Simulation summary

According to RPBE, trigonal La<sub>2</sub>GdO<sub>3</sub>(10-12) (P-3m1, No. 164) has an adsorption energy of H by RPBE of -0.50 eV.
At the DFT (r2SCAN) level, tetragonal BaPtGe<sub>3</sub> (I4mm, No. 107) shows a density of 8.44 g/cm³, an energy above competing phases of -60 meV/atom, a cohesive energy of 4.55 eV/atom and a states at Fermi level of 0.31 per eV per atom.
According to DFT (PBEsol), hexagonal Cu<sub>6</sub>In<sub>2</sub>BiSb (P-6m2, No. 187) has a formation energy of 0.18 eV/atom.
According to hybrid DFT (HSE06), orthorhombic PbZn<sub>3</sub>Se<sub>2</sub>Te<sub>2</sub> (Amm2, No. 38) has a calculated smallest direct gap of 2.073 eV.
At the DFT (r2SCAN) level, orthorhombic SrYb<sub>2</sub>O<sub>4</sub> (Pnma, No. 62) shows an other spins edge below the valence band top of 0.51 eV and an other spins edge above the conduction band bottom of 3.04 eV.
At the hybrid DFT (HSE06) level, a fluorine vacancy defect (Vac<sub>F</sub>) in hexagonal LaSeF (P6<sub>3</sub>/mmc, No. 194) shows a transition level above valence band (+1/0) of 2.61 eV and a transition level below conduction band (+1/0) of 0.02 eV.
At the DFT (r2SCAN) level, Ba2Pd2Si (Fdd2) shows an interband ε2 (0.5 eV) of 27, an interband ε2 (0.75 eV) of 27, an interband ε2 (1 eV) of 29, an interband ε2 (1.25 eV) of 31, an interband ε2 (1.5 eV) of 26 and an interband ε2 (2 eV) of 16.
At the r2SCAN + spin-orbit coupling level, hexagonal Ti<sub>6</sub>CoIn<sub>2</sub> (P-62m, No. 189) shows a magnetic anisotropy constant of 0.085 MJ/m³ and a magnetic anisotropy energy of 0.028 meV per magnetic atom.
At the DFT (r2SCAN) level, the 119Sn Mössbauer effect in hexagonal MgZnSn (P6<sub>3</sub>mc, No. 186) shows an isomer shift against CaSnO3 or SnO2 (Sn) of 1.85 mm/s, a quadrupole splitting (Sn) of -0.35 mm/s, a field gradient Vzz (Sn) of 4.20 ×10²¹ V/m² and a field gradient's asymmetry (Sn) of 0.00.
At the r2SCAN+rVV10 level, monoclinic Rb<sub>2</sub>LaPaS<sub>4</sub> (P2/m, No. 10) shows a mean Bader basin volume (Rb) of 27.8 Å³, a mean Bader basin volume (La) of 21.8 Å³, a mean Bader basin volume (Pa) of 22.1 Å³ and a mean Bader basin volume (S) of 33.1 Å³.
At the SevenNet-0 (machine-learned potential) level, orthorhombic Pt<sub>2</sub>AgZn (Pmm2, No. 25) shows a lowest optical phonon at the zone centre (negative if imaginary) of 37.18 cm⁻¹.
According to DFT (PBEsol), In3BP3Sb (P3m1) (on the lattice of Ga3BP3Sb) (remark: without LO-TO splitting) has a highest zone-center phonon frequency of 590 cm-1.
According to r2SCAN + spin-orbit coupling, BaTiS4 (C2/c) has a valence spin splitting of 0.00 meV, a valence spin splitting coefficient α of 0.00 eV Å, a conduction spin splitting of 0.00 meV and a conduction spin splitting coefficient α of 0.00 eV Å.
According to hybrid DFT (HSE06), hexagonal RbAgS (P6<sub>3</sub>/mmc, No. 194) has a calculated band gap of 1.34 eV.
According to hybrid DFT (HSE06), orthorhombic K<sub>2</sub>NiMo<sub>2</sub>O<sub>8</sub> (Cmce, No. 64) has a sizes of the largest moments within atomic spheres (Ni) of 1.71 μB.
At the r2SCAN + spin-orbit coupling level, monoclinic Ca<sub>2</sub>RhTaO<sub>6</sub> (P2<sub>1</sub>/c, No. 14) (remark: The undoped crystal's own electrons and holes change the coefficient by 10 μV/K or more up to 10¹⁸ per cm³ at 900 K, and the second set's often at heavier doping and lower temperature too. Those values hang on the gap, and on giving electrons and holes the same relaxation time. r2SCAN usually makes a gap too narrow. HSE06 gives these bands a gap of 2.93 eV; The holes are so heavy that they may hop rather than move in bands, which the calculation assumes) shows a undoped Seebeck coefficient (900 K) of -796 μV/K.